Simulation summary

r²SCAN, static, by perturbation theory gives Cu2B2SeS3 (C2) a maximum static nonlinear optical coefficient d over all directions for parallel polarisations of 14.36 pm/V and a static powder SHG coefficient of 8.80 pm/V.